[an optimally tuned hybrid with spin-orbit coupling] CuZn2GaTe4 (space group I-42m): calculated band gap = 1.66 eV
[HSE06] AgTaO3 (space group R-3c): calculated band gap = 3.44 eV
[evGW0] SO2 (sulfurous anhydride) (space group Aea2): calculated band gap = 6.88 eV
[HSE06] RhIr4 (space group R-3m): calculated band gap = 0.00 eV